TaRhP(001) surface (Pnma, No. 62), outermost layer Rh, subsurface P
functional: r²SCAN
half the trace of the surface stress tensor (tensile positive): 4.0 N/m

V6Si5(110) surface (Ibam, No. 72), outermost layer Si, subsurface Si and Si
functional: r²SCAN
half the trace of the surface stress tensor (tensile positive): 3.2 N/m